Simulation summary

monoclinic Li9MnFe6(PO4)8 (Pm) by r2SCAN+U → conventional cell volume 578.5 Å³, number of atoms in the cell 56